According to DFT (r2SCAN), AgBi2RhO6 [R3] (at 300 K) has a frequency below which heat is carried (50%) of 39 cm-1 and a frequency below which heat is carried (90%) of 176 cm-1.